Computed values

Q: What does DFT-PBEsol give for ordered Sr1.5Ca0.5AuSb (P-4m2)?
A: The cell volume is 226.8 Å³ and the number of atoms in the cell is 8.

Task: estimate the DFT (r2SCAN) result for Sr2SnO4 (P42/ncm).
Answer: cell volume (Z = 4) 416.9 Å³ and volume per atom 14.89 Å³

Task: estimate the DFT (r2SCAN) result for Ba2LaRh9 (R-3m).
Answer: cell volume (hexagonal axes) 679.7 Å³, number of formula units Z 3 and volume per atom 18.88 Å³

Q: What does DFT-PBEsol give for SrCaIr3Rh (R3m)?
A: The cell volume (hexagonal axes) is 324.6 Å³ and the number of formula units Z is 3.